Computed values

Cu2Ga2STe3 (C2) by HSE06 → volume 25 Å³ per atom
ordered Ta<sub>0.5</sub>Nb<sub>0.5</sub> (Fd-3m, cubic) by r2SCAN → shear modulus 49.4 GPa, Young's modulus 136 GPa, Poisson ratio 0.38, density 12.6 g/cm³, hydrostatic bulk modulus 189 GPa, universal anisotropy index 0.04
Sr2MgBi2 (Cmc21) by HSE06 + spin-orbit coupling → undoped Seebeck coefficient (c, 300 K) -484 μV/K, undoped Seebeck coefficient (c, 600 K) -193 μV/K, undoped Seebeck coefficient (c, 900 K) -97 μV/K
ordered In<sub>0.75</sub>Ga<sub>0.25</sub>Sb (Pmm2, orthorhombic) by LDA (remark: doubtful: it includes the strain energy of another functional's geometry) → formation energy -0.1 eV per atom
AsFeRh (P2<sub>1</sub>/m, monoclinic) by r2SCAN → quadrupole coupling size (As) 44.2 MHz, highest NQR line (As) 22.4 MHz
Be<sub>2</sub>MgSe<sub>3</sub> (Cc, monoclinic) by r2SCAN → transverse speed of sound in a polycrystal 3.039 km/s, elastic Debye temperature 371.7 K
bilayer Cu<sub>3</sub>Se<sub>2</sub>O<sub>6</sub>Cl<sub>2</sub> by r2SCAN+rVV10 (remark: this method failed a lab check: normal stiffness) → normal stiffness 50.8 GPa/nm
Sc5Mg24 (I-43m) by r2SCAN → electrons per atom (filled shells, Sc 3d) 2.1, band centre from the Fermi level (filled shells, Sc 3d) -0.94 eV
CsNaS<sub>4</sub>W (P2<sub>1</sub>/m, monoclinic) by r2SCAN+rVV10 → electron mass (along b) 0.70 m_e, electron mass (at 3° from a) 1.6 m_e, electron mass (at 3° from the normal to the ab plane) 4.0 m_e
Rh<sub>2</sub>S<sub>6</sub>Sr (P-31m, trigonal) by HSE06 → volume 20 Å³ per atom
Li<sub>2</sub>Se<sub>3</sub>Sn (010) surface (Cc, monoclinic) by r2SCAN+rVV10 → surface energy 0.5 J/m²
C<sub>11</sub>H<sub>12</sub>ClN (P2<sub>1</sub>, monoclinic) by r2SCAN+rVV10 → distance to the next valence band 0.06 eV
Al<sub>8</sub>Fe<sub>4</sub>Gd (110) surface (I4/mmm, tetragonal), outermost layer half a plane of Fe, subsurface 2 Al by r2SCAN → moment within spheres of topmost atoms (Fe) 2.76 μB, moment within spheres of topmost atoms (Gd) 7.18 μB
Cu2InMnSe4 (#121), cobalt replacing manganese, substituted fraction x = 1/4 by LDA → density of states within about 0.4 eV of the Fermi level 0.438 states/eV per atom, spin polarisation near the Fermi level 33.82 %, net spin moment of the cell 14.85 μB, largest spin moment on one atom 4.189 μB
spinel AgCr<sub>4</sub>InS<sub>8</sub> by r2SCAN + spin-orbit coupling → orbital moments (spins along a, Ag) 0.005 μB, orbital moments (spins along a, Cr) -0.020 μB
F-43m ZnSe(110)/Pmc2<sub>1</sub> AlGaN<sub>2</sub>(100) [wurtzite (11-20)] interface by r2SCAN+rVV10 → work of separation 0.78 J/m², shortest distance across 2.02 Å, interface dipole 0.13 eV